compound, symmetry, theory, result
La6Zn5Sn, Cmmm, r²SCAN, hull distance 41 meV per atom; cohesive energy 3.26 eV atom⁻¹; N(EF) 1.12 per eV per atom; unrenormalized Sommerfeld coefficient γ0 31.7 mJ/(mol K²); crystallographic density Dx 6.45 g/cm³; formation enthalpy with spin-orbit coupling -0.413 eV atom⁻¹
ScMn₃Pt₄, Pmma, r²SCAN, hull distance 40 meV per atom; cohesive energy 5.42 eV atom⁻¹; N(EF) 0.39 per eV per atom; unrenormalized Sommerfeld coefficient γ0 7.36 mJ/(mol K²); crystallographic density Dx 13.25 g/cm³; formation enthalpy with spin-orbit coupling -0.839 eV atom⁻¹
FeIrAl2, P4/mmm, r²SCAN, hull distance 61 meV per atom; cohesive energy 5.36 eV atom⁻¹; N(EF) 0.15 per eV per atom; unrenormalized Sommerfeld coefficient γ0 1.44 mJ/(mol K²); crystallographic density Dx 9.58 g/cm³; formation enthalpy with spin-orbit coupling -0.605 eV atom⁻¹
Y2Zn16Si, R3m, r²SCAN, hull distance 33 meV per atom; cohesive energy 2.17 eV atom⁻¹; N(EF) 0.22 per eV per atom; unrenormalized Sommerfeld coefficient γ0 9.9 mJ/(mol K²); crystallographic density Dx 7.06 g/cm³
FePd6Pt5, Immm, r²SCAN, hull distance 23 meV per atom; cohesive energy 4.91 eV atom⁻¹; N(EF) 1.00 per eV per atom; unrenormalized Sommerfeld coefficient γ0 28.3 mJ/(mol K²); crystallographic density Dx 15.52 g/cm³; formation enthalpy with spin-orbit coupling -0.103 eV atom⁻¹
MnRhZn₆, P-6m2, r²SCAN, hull distance 27 meV per atom; cohesive energy 2.41 eV atom⁻¹; N(EF) 0.30 per eV per atom; unrenormalized Sommerfeld coefficient γ0 5.68 mJ/(mol K²); crystallographic density Dx 8.37 g/cm³
Ba₂Y₃Sn₄, P2₁/c, r²SCAN, hull distance 3 meV per atom; cohesive energy 4.14 eV atom⁻¹; N(EF) 0.21 per eV per atom; unrenormalized Sommerfeld coefficient γ0 4.41 mJ/(mol K²); crystallographic density Dx 5.73 g/cm³; formation enthalpy with spin-orbit coupling -0.864 eV atom⁻¹
Ti7Mn2, C2/m, r²SCAN, hull distance 7 meV per atom; cohesive energy 4.41 eV atom⁻¹; N(EF) 0.88 per eV per atom; unrenormalized Sommerfeld coefficient γ0 18.63 mJ/(mol K²); crystallographic density Dx 5.33 g/cm³